Cs₃Au₃Bi₂ in Cmce, No. 64 by HSE06 with spin-orbit coupling => proportion of Rashba-type spin texture at the CB edge calculated with HSE06 0.00 %, valence-band-edge valley splitting calculated with HSE06 0.000 meV, HSE06 lowest direct band gap minus fundamental band gap, both including spin–orbit coupling 0.00 eV